DFT (PBEsol) predicts that Ni<sub>5</sub>Ag (Cmmm, orthorhombic) has a volume of the unit cell of 137.1 Å³ and a number of atoms in the cell of 12.
DFT (PBE) gives GeSiO<sub>4</sub> (Cc, monoclinic) a conventional cell volume of 387.7 Å³ and a number of formula units Z of 4.
r²SCAN+rVV10 gives Na<sub>2</sub>CdGe<sub>2</sub>S<sub>6</sub> (Cc, monoclinic) a cell volume V (Z = 4) of 1045 Å³.
r²SCAN+rVV10 predicts that nadorite (PbSbO<sub>2</sub>Cl) has a unit cell volume (Z = 4) of 371.0 Å³.
r²SCAN+rVV10 gives Rb<sub>2</sub>K<sub>3</sub>Br<sub>5</sub> (C2/m, monoclinic) a volume of the conventional unit cell of 751.4 Å³ and a number of formula units Z of 2.
DFT (PBE) predicts that cobalt arsenide (Pnma, orthorhombic) has a unit cell volume of 107.8 Å³ and a number of formula units Z of 4.
r2SCAN meta-GGA predicts that Ca1 Co1 Mg1 S4 Sn1 (Pm) has a unit-cell volume of 1782 Å³ and a number of atoms in the cell of 80.
DFT (PBEsol) predicts that ZrNi2Sn (Fm-3m) has a cell volume V (Z = 4) of 241.7 Å³.
r2SCAN meta-GGA predicts that PtThTe (P4/nmm, tetragonal) has a cell volume V (6 atoms) of 159.2 Å³ and a volume per atom of 26.53 Å³.
DFT-LDA predicts that GaSb<sub>2</sub>P<sub>2</sub>As (P3m1, trigonal) has a cell volume (6 atoms) of 158.4 Å³.
PBE+D3(BJ) predicts that BiVSe<sub>4</sub> (P-6m2, hexagonal) has a unit cell volume (Z = 1) of 137.9 Å³.
r2SCAN meta-GGA predicts that Ag<sub>16</sub>Cu<sub>8</sub>NiO<sub>4</sub>(PO<sub>4</sub>)<sub>7</sub> (P1, triclinic) has a unit cell volume of 814.1 Å³, a number of atoms in the cell of 64 and a volume per atom of 12.72 Å³.
DFT (PBE) predicts that LaNiCu<sub>12</sub> (Fm-3c, cubic) has a cell volume (112 atoms) of 1558 Å³.
HSE06+D3(BJ) gives InAl3TeSe3 (Cm) a conventional cell volume of 420.1 Å³ and a number of formula units Z of 2.
PET-OMAD-S (machine-learned potential) predicts that SrAl<sub>2</sub>Si<sub>2</sub> (P-3m1, trigonal) has a unit cell volume of 110.7 Å³ and a number of formula units Z of 1.
DFT (PBE) gives wurtzite cadmium(II) oxide a unit cell volume (4 atoms) of 68.15 Å³.
DFT (PBE) predicts that GaAlWO6 (P-421m) has a volume of the unit cell (18 atoms) of 186.3 Å³.
MACE-MPA-0 (machine-learned potential) predicts that CdIr<sub>2</sub>Sn<sub>2</sub> (P-3m1, trigonal) has a cell volume of 99.65 Å³ and a number of atoms in the cell of 5.
r2SCAN meta-GGA gives Mn<sub>2</sub>HfSn (Fm-3m, cubic) a volume of the unit cell of 274.4 Å³ and a number of atoms in the cell of 16.
r²SCAN+rVV10 gives BiThTe (I4/mmm) a volume of the unit cell (Z = 4) of 371.9 Å³ and a volume per atom of 30.99 Å³.
AM05 predicts that tetragonal barium tungstate has a unit-cell volume of 404.6 Å³ and a number of formula units Z of 4.
WC gives W<sub>3</sub>GeSi<sub>5</sub> (Fmm2, orthorhombic) a unit-cell volume (36 atoms) of 497.1 Å³.
DFT (PBEsol) predicts that orthorhombic indium monosulfide has a volume of the conventional unit cell (Z = 4) of 184.6 Å³ and a volume per atom of 23.07 Å³.
DFT-LDA gives ScZrRuPt (F-43m) a cell volume V (16 atoms) of 266.1 Å³ and a volume per atom of 16.63 Å³.
PET-OMat-S (machine-learned potential) predicts that K<sub>3</sub>CrF<sub>6</sub> (Fm-3m, cubic) has a unit cell volume of 705.2 Å³, a number of atoms in the cell of 40 and a volume per atom of 17.63 Å³.
EAM (force field) gives Zr<sub>2</sub>Al<sub>3</sub> (P4/m, tetragonal) a cell volume of 201.2 Å³ and a number of formula units Z of 2.
BEEF-vdW predicts that Y2ZrO3 (I4/mmm) has a unit cell volume (12 atoms) of 164.4 Å³.
EAM (force field) predicts that nickel monoaluminide (P2<sub>1</sub>3, cubic) has a volume of the unit cell of 114.0 Å³ and a number of formula units Z of 4.
BEEF-vdW gives Nb<sub>3</sub>Co<sub>2</sub>Cu (P4/mmm, tetragonal) a unit cell volume (6 atoms) of 87.37 Å³ and a volume per atom of 14.56 Å³.
HSE06 hybrid DFT gives Mg2Hg2Se3Te (R3m) a cell volume V (hexagonal axes) of 708.9 Å³ and a number of formula units Z of 3.
DFT (PBEsol) predicts that MgAl (R-3m, rhombohedral) has a unit cell volume (hexagonal axes) of 114.9 Å³ and a number of formula units Z of 3.
r2SCAN meta-GGA gives Sr<sub>2</sub>TmTaO<sub>6</sub> (P2<sub>1</sub>/c, monoclinic) a unit cell volume (Z = 2) of 276.4 Å³.